First-principles data

crystal; space group; system; functional; result
theta-Al2O3; -; ε_[100] = +1.6%, uniaxial; PET-OMAD-S (machine-learned potential); "energy relative to the unstrained cell 1.405 meV/atom; uniaxial stress, positive in tension 3.018 GPa"
TaIr; P4/mmm; ε_[100] = +1.5%, uniaxial; LAK; "density of states within about 0.2 eV of the Fermi level 0.719 states/eV per atom; mean Fermi velocity 6.238 10⁵ m/s; energy relative to the unstrained cell 3.858 meV/atom; uniaxial stress, positive in tension 4.699 GPa"